crystal; space group; theory; result
Cs2KTlF6; C2/m, No. 12; r²SCAN; "DOS effective mass md* of the conduction band 0.85 m0; CB effective density of states at room temperature 2e+19 per cm³; energy of the next conduction band above the lowest one 3.76 eV; mh* 4.2 m0; effective hole mass for density of states calculations 18 m0; valence-band effective DOS at room temperature 1.9e+21 per cm³"
CsLa2CuTeS3; Cmcm, No. 63; r2SCAN+rVV10; "DOS effective mass md* of the conduction band 0.70 m0; CB effective density of states at room temperature 1.5e+19 per cm³; energy of the next conduction band above the lowest one 0.02 eV; mh* 3.4 m0; effective hole mass for density of states calculations 5.6 m0; valence-band effective DOS at room temperature 3.4e+20 per cm³"
C17H17NO; P21, No. 4; r2SCAN+rVV10; "DOS effective mass md* of the conduction band 5.9 m0; CB effective density of states at room temperature 3.6e+20 per cm³; energy of the next conduction band above the lowest one 0.02 eV; mh* 8.9 m0; effective hole mass for density of states calculations 9.2 m0; valence-band effective DOS at room temperature 7e+20 per cm³"
orthorhombic EuI2; Pbca, No. 61; r2SCAN+rVV10; "DOS effective mass md* of the conduction band 1.7 m0; CB effective density of states at room temperature 5.4e+19 per cm³; ΔE to next CB (same spin) 0.00 eV; ΔE from CBM to opposite-spin CBM 0.56 eV; effective hole mass for density of states calculations 29 m0; valence-band effective DOS at room temperature 3.9e+21 per cm³"
ZnSbF7; Imma, No. 74; r²SCAN; "DOS effective mass md* of the conduction band 0.74 m0; CB effective density of states at room temperature 1.6e+19 per cm³; energy of the next conduction band above the lowest one 1.37 eV; mh* 2.1 m0; effective hole mass for density of states calculations 2.5 m0; valence-band effective DOS at room temperature 1e+20 per cm³"
K3La3ZrO8; R-3m, No. 166; r²SCAN; "DOS effective mass md* of the conduction band 0.89 m0; CB effective density of states at room temperature 2.1e+19 per cm³; energy of the next conduction band above the lowest one 0.22 eV; mh* 1.9 m0; effective hole mass for density of states calculations 3.7 m0; valence-band effective DOS at room temperature 1.8e+20 per cm³"
Rb2BaMgCl6; P21/c; r2SCAN+rVV10; "DOS effective mass md* of the conduction band 0.40 m0; CB effective density of states at room temperature 6.4e+18 per cm³; energy of the next conduction band above the lowest one 0.39 eV; mh* 16 m0; effective hole mass for density of states calculations 16 m0; valence-band effective DOS at room temperature 1.6e+21 per cm³"
Mg30CoFeO32; P4/mmm; r2SCAN+U; "DOS effective mass md* of the conduction band 12 m0; CB effective density of states at room temperature 1e+21 per cm³; ΔE to next CB (same spin) 1.05 eV; ΔE from CBM to opposite-spin CBM 0.80 eV; effective hole mass for density of states calculations 11 m0; valence-band effective DOS at room temperature 8.9e+20 per cm³"
SrAt2; P-3m1, No. 164; r2SCAN+rVV10; "DOS effective mass md* of the conduction band 0.22 m0; CB effective density of states at room temperature 2.6e+18 per cm³; energy of the next conduction band above the lowest one 1.31 eV; mh* 0.73 m0; effective hole mass for density of states calculations 0.83 m0; valence-band effective DOS at room temperature 1.9e+19 per cm³"
Ba4AgAuO6; Cmcm; r²SCAN; "DOS effective mass md* of the conduction band 3.0 m0; CB effective density of states at room temperature 1.3e+20 per cm³; energy of the next conduction band above the lowest one 0.00 eV; mh* 1.0 m0; effective hole mass for density of states calculations 1.6 m0; valence-band effective DOS at room temperature 5.2e+19 per cm³"
Tl3Np2TiS6; C2/m, No. 12; r²SCAN; "DOS effective mass md* of the conduction band 1.5 m0; CB effective density of states at room temperature 4.8e+19 per cm³; ΔE to next CB (same spin) 0.10 eV; ΔE from CBM to opposite-spin CBM 0.41 eV; mh* 2.2 m0; effective hole mass for density of states calculations 1.8 m0"
Sr4As3; Pbam; r2SCAN+rVV10; "DOS effective mass md* of the conduction band 1.1 m0; CB effective density of states at room temperature 2.8e+19 per cm³; energy of the next conduction band above the lowest one 0.00 eV; mh* 0.84 m0; effective hole mass for density of states calculations 0.92 m0; valence-band effective DOS at room temperature 2.2e+19 per cm³"
N2S3O; Cc, No. 9; r2SCAN+rVV10; "DOS effective mass md* of the conduction band 14 m0; CB effective density of states at room temperature 1.3e+21 per cm³; energy of the next conduction band above the lowest one 0.05 eV; mh* 6.0 m0; effective hole mass for density of states calculations 7.3 m0; valence-band effective DOS at room temperature 4.9e+20 per cm³"
apatite-type Pb5(PO4)3F; -; r²SCAN; "DOS effective mass md* of the conduction band 4.0 m0; CB effective density of states at room temperature 2e+20 per cm³; energy of the next conduction band above the lowest one 0.00 eV; mh* 4.9 m0; effective hole mass for density of states calculations 7.7 m0; valence-band effective DOS at room temperature 5.4e+20 per cm³"
Ba4SbAsCl2; P2/m, No. 10; r2SCAN+rVV10; "DOS effective mass md* of the conduction band 0.97 m0; CB effective density of states at room temperature 2.4e+19 per cm³; energy of the next conduction band above the lowest one 0.00 eV; mh* 1.3 m0; effective hole mass for density of states calculations 2.8 m0; valence-band effective DOS at room temperature 1.2e+20 per cm³"
NaLiPdO2; Imm2; r²SCAN; "DOS effective mass md* of the conduction band 2.3 m0; CB effective density of states at room temperature 8.6e+19 per cm³; energy of the next conduction band above the lowest one 2.82 eV; mh* 2.3 m0; effective hole mass for density of states calculations 2.7 m0; valence-band effective DOS at room temperature 1.1e+20 per cm³"